Task: estimate the HSE06 result for Nb2ScLuO8 (#8) (remark: without LO-TO splitting).
Answer: highest zone-center phonon frequency 901 cm⁻¹